Calculated properties

MS-PBEl run on cubic Cr4VTi in F-43m finished: unit cell volume (Z = 4) = 303.7 Å³